First-principles data

At the r2SCAN+U level, Ca₃CoIrO₆ [C2/c, monoclinic] shows an average on-site force constant of Ca of 114 N/m, an average on-site force constant of Co of 133 N/m, an average on-site force constant of Ir of 679 N/m and an average on-site force constant of O of 175 N/m.
At the r2SCAN+rVV10 level, La₈Ir₃AuTe₄ [R3̄m, rhombohedral] shows a reflectance at 450 nm of 41 %, a reflectance at 550 nm of 34 %, a reflectance at 633 nm of 29 % and a reflectance at 650 nm of 28 %.
According to r2SCAN meta-GGA, Pd₆AgAu [P4/mmm, tetragonal] has a DOS at the Fermi level of 1.00 per eV per atom.
At the r2SCAN meta-GGA level, V₃MoFe₂ [P4/mmm, tetragonal] shows a color coordinate L* of 80, a CIE a* of -1, a CIELAB b* (+ yellow, − blue) of 1 and a C* of 1.
According to r2SCAN meta-GGA, Li₂AcInO₄ [I4̄2m, tetragonal] has a m_h* (ab plane) of 3.7 m0 and a hole effective mass along c of 4.1 m0.
According to AMSET without the carriers' screening of phonons (r2SCAN's bands fitted to HSE06's, with spin-orbit coupling), Ga₂Se₃ [C2/m, monoclinic] (temperature: 900, bands: hse06, carriers: holes, doping: 19) has a polar optical phonon scattering rate of holes in the pure crystal at 900 K of 333.3 per ps and a p-type Seebeck coefficient S (10¹⁹ cm⁻³, 900 K, AMSET) of 504 μV K⁻¹.
At the HSE06 hybrid DFT level, a missing Sc atom in cubic Sc₂O₃ shows a charge-state transition level (0/−3) referenced to the VBM of 1.77 eV and a charge-state transition level (0/−3) under the CBM of 3.92 eV.
At the r2SCAN meta-GGA level, Li5Ca9(BO3)7F2 [P1] shows a C11 of 131 GPa, a C12 of 62.4 GPa, a C13 of 61.6 GPa, a C22 of 168 GPa, a C23 of 56.2 GPa and a C33 of 154 GPa.
According to r2SCAN+rVV10, Mg2Zn16P6Se9 [F222] has a formation enthalpy of -0.6 eV/atom.
At the r2SCAN meta-GGA level, Co₃Ni₇ [Amm2, orthorhombic] shows an ω_p of 6.38 eV, a Fermi-surface rms average of v_F of 4.44 ×10⁵ m/s, a ρλ of 7.69 ×10⁻¹⁶ Ω m², a lowest Drude plasma frequency of 6.27 eV, a highest plasma frequency ω_p in any direction of 6.54 eV and a resistivity scaling figure of merit ρλ for the best axis of 6.72 ×10⁻¹⁶ Ω m².
According to r2SCAN+rVV10 shifted to the HSE06 gap, PmPdSb [F4̄3m, cubic] has an α_dir(589 nm) of 45 per μm and an ideal solar cell efficiency η (thickness L = 0.5 μm, direct absorption) of 5.9 %.
At the r2SCAN meta-GGA level, RbPF₆ [R3̄m, rhombohedral] shows a m*_DOS (electrons) of 0.59 m0, a N_C (300 K) of 1.1e+19 cm^-3, an energy separation to the next conduction band of 2.67 eV, a hole mass of 8.9 m0, a m_h* (DOS) of 17 m0 and an effective density of states in the valence band at room temperature of 1.7e+21 cm^-3.